r2SCAN predicts that InSc3Se3S3 (space group R3) has a volume of the unit cell (hexagonal axes, Z = 3) of 693.2 Å³.
MACE-MPA-0 (machine-learned potential) gives Al6CuCa (space group P4/mmm) a volume of the unit cell (Z = 1) of 151.5 Å³.
revPBE gives L12 PtNi3 a volume of the unit cell of 50.01 Å³ and a number of formula units Z of 1.
r2SCAN+rVV10 gives SnGeO3 (space group P21/c) a volume of the unit cell of 350.7 Å³ and a number of atoms in the cell of 20.
PBEsol predicts that CuNi7 (space group Fm-3m) has a volume of the unit cell (32 atoms) of 335.2 Å³ and a volume per atom of 10.48 Å³.
PBEsol predicts that GeIn2S2Te2 (space group I-4m2) has a volume of the unit cell (Z = 2) of 345.3 Å³ and a volume per atom of 24.67 Å³.
SevenNet-l3i5 (machine-learned potential) gives W2TaTi (space group Pmmm) a volume of the unit cell (Z = 1) of 66.64 Å³.
PET-OMat-S+D3(BJ) (machine-learned potential) gives GeSiO4 (space group Cmmm) a volume of the unit cell of 104.6 Å³, a number of formula units Z of 2 and a volume per atom of 8.714 Å³.
r2SCAN+rVV10 gives Pb2Pt3Se2 (space group Pmmn) a volume of the unit cell (14 atoms) of 311.6 Å³.
vdW-DF2 predicts that Mg3Cd3Se5Te (space group P3m1) has a volume of the unit cell of 373.2 Å³, a number of formula units Z of 1 and a volume per atom of 31.10 Å³.
r2SCAN gives Ba2Fe4OS5 (space group P21) a volume of the unit cell of 535.0 Å³ and a number of formula units Z of 2.
r2SCAN gives CuPtWTi (space group Pm) a volume of the unit cell (8 atoms) of 118.1 Å³.
vdW-DF2 predicts that brownmillerite Fe2Ca2O5 has a volume of the unit cell (Z = 4) of 473.0 Å³ and a volume per atom of 13.14 Å³.
r2SCAN predicts that HgMg4Li5 (space group C2/m) has a volume of the unit cell of 394.6 Å³ and a number of formula units Z of 2.
r2SCAN gives BaPtAs2O8 (space group C2/m) a volume of the unit cell (Z = 2) of 348.1 Å³ and a volume per atom of 14.50 Å³.
PET-OMat-S (machine-learned potential) gives Cu4NiPt2 (space group C2/m) a volume of the unit cell (14 atoms) of 181.8 Å³.